Calculated properties

r²SCAN gives CsVN2 (Fd-3m) a net magnetic moment of 0.00 μB/formula unit. r²SCAN predicts that B2 Ir2 Zn1 (I4/mmm) has a net magnetic moment of 0.00 μB/formula unit. r²SCAN+rVV10 predicts that H1 Pb1 Pd3 (Pm-3m) has a net magnetic moment of 0.00 μB/formula unit. RPBE gives Cr3 Mo1 O8 (Pm) (remark: another spin order may be lower) a net magnetic moment of 7.34 μB/formula unit. r²SCAN gives LuAl(BO3)2 (C2) a net magnetic moment of 0.00 μB/formula unit. r²SCAN+rVV10 predicts that As7 In32 Os1 P24 (P2) (remark: the magnetic order is undecided) has a net magnetic moment of 1.00 μB/formula unit. r²SCAN+rVV10 gives Bi2 Cs1 Hf1 Ta16 (P4mm) a net magnetic moment of 0.00 μB/formula unit. r²SCAN0 gives Fe1 Rh2 Sn1 (I4/mmm) a net magnetic moment of 4.4 μB/formula unit. optB86b-vdW gives Ag1 Al4 Co4 Cu1 (Pm) (remark: another spin order may be lower) a net magnetic moment of 2.84 μB/formula unit. r²SCAN predicts that Cs1 Si1 (I4_1/acd) has a net magnetic moment of 0.00 μB/formula unit. r²SCAN predicts that MnWF6 (R-3) has a net magnetic moment of 3.00 μB/formula unit. r²SCAN gives Cl4 Cr1 K2 (I4/mmm) a net magnetic moment of 4.00 μB/formula unit. GGA-PBEsol predicts that Sr2MgOsO6 (Fm-3m) (remark: another spin order may be lower) has a net magnetic moment of 1.73 μB/formula unit. r²SCAN predicts that Cs4 Cu1 O3 (C2/m) has a net magnetic moment of 0.00 μB/formula unit. LDA (VWN) predicts that MoNi7 (Fm-3m) has a net magnetic moment of 0.00 μB/formula unit. r²SCAN+rVV10 gives Ag3 Na2 Rb1 Sb2 (R-3m) a net magnetic moment of 0.00 μB/formula unit.